Simulation summary

LiAl$_{7}$ in #123 by linear response in r²SCAN -> λ$_{e}$-ph 0.46